At the r2SCAN meta-GGA level, Yb₂Pb (P6₃/mmc, no. 194) shows an ε_2 at 3 eV excluding the intraband (Drude) term of 11 and an ε_2 at 5 eV excluding the intraband (Drude) term of 7.0.
According to r2SCAN meta-GGA, Sc6In2ON (Fm-3m) has an ε_2 at 3 eV excluding the intraband (Drude) term of 12 and an ε_2 at 5 eV excluding the intraband (Drude) term of 7.1.
According to r2SCAN meta-GGA, La₃Ga₂Al₃ (Cmcm, no. 63) has an ε_2 at 0.5 eV excluding the intraband (Drude) term of 43, an ε_2 at 0.75 eV excluding the intraband (Drude) term of 37, an ε_2 at 1 eV excluding the intraband (Drude) term of 28, an ε_2 at 1.25 eV excluding the intraband (Drude) term of 25, an ε_2 at 1.5 eV excluding the intraband (Drude) term of 21 and an ε_2 at 2 eV excluding the intraband (Drude) term of 18.
According to r2SCAN+rVV10, BaIr₄Bi₁₂ (Im-3, no. 204) has an ε_2 at 0.5 eV excluding the intraband (Drude) term of 25, an ε_2 at 0.75 eV excluding the intraband (Drude) term of 15, an ε_2 at 1 eV excluding the intraband (Drude) term of 19, an ε_2 at 1.25 eV excluding the intraband (Drude) term of 28, an ε_2 at 1.5 eV excluding the intraband (Drude) term of 36 and an ε_2 at 2 eV excluding the intraband (Drude) term of 33.